First-principles data

With SevenNet-0 (machine-learned potential), we obtain for Ti4Fe4Co3IrIn4 in P-43m a volume of the conventional unit cell (16 atoms) of 230.4 Å³. Calculations on VCr₃Pd₁₂ in P4/mmm, no. 123 with r2SCAN yield a unit-cell volume of 235.5 Å³ and a number of atoms in the cell of 16.